Ca2Zn3Ga4Sn [P-4m2], neutral Sn-on-Ca antisite, 30-atom cell by HSEsol → N(E) within ~0.4 eV of E$_{F}$ 0.204 states/eV per atom